DFT results

Formula & Symmetry & Case & Method & Result \\
\hline
rhombohedral cesium germanium bromide & - & - & HSE06+SOC & a-axis Seebeck coefficient αa (undoped, T = 900 K) 248 μV/K; intrinsic Seebeck coefficient along the c axis at 900 K 278 μV/K \\
(001)-oriented monoclinic indium selenide InSe2 surface & C2/m, no. 12 & Se-terminated, with In beneath, from the bulk band edges & r2SCAN+rVV10 & E_vac − E_CBM 5.4 eV \\
monoclinic strontium lanthanum yttrium selenide SrLa2YSe4 & P2/m, no. 10 & - & r2SCAN+rVV10 & mean net atomic charge of Sr from Bader analysis 1.40 e; mean net atomic charge of La from Bader analysis 1.53 e; mean net atomic charge of Y from Bader analysis 1.77 e; mean net atomic charge of Se from Bader analysis -1.56 e \\
hexagonal Hf-Pt-Cu-Zn compound Hf3Pt2CuZn3 & P-62m, no. 189 & - & r2SCAN meta-GGA & number of electrons in occupied 3d states per Zn atom 9.9; barycentre of the filled part of the Zn 3d band referenced to the Fermi energy -7.30 eV \\
triclinic F1 Fe3 O6 Si1 & P1, no. 1 & - & r2SCAN+U & crystal density 4.10 g/cm³ \\
rhombohedral Ge1 Mn2 O6 Zn1 & R3, no. 146 & T/K = 600 & r2SCAN+U & lattice contribution to the thermal conductivity along a within one grain of size 100 nm 3.0 W/m-K; κL along b in a single 100 nm grain 3.0 W/m-K; κL along c in a single 100 nm grain 1.9 W/m-K \\
(010)-oriented monoclinic thorium zirconium titanium oxide ThZrTiO6 surface & Cm, no. 8 & t_film = 5.8 Å & HSE06 hybrid DFT & E_vac − E_CBM 2.0 eV \\
tetragonal Ge1 Hg1 Sb2 & I-42d, no. 122 & - & r2SCAN+rVV10 & Vzz(Sb) -21.6 ×10²¹ V/m²; η of the EFG at Sb 0.72; magnitude of CQ(Sb) 283 MHz; highest-frequency Sb NQR line 78.5 MHz \\